Cu2TiSe3 (space group C2/m) (temperature: 600, bands: hse06, doping: 19) was studied in r2SCAN's bands fitted to HSE06's (with spin-orbit coupling), where its E_g used (HSE06+SOC, < 0 for band overlap) equals 0.76 eV.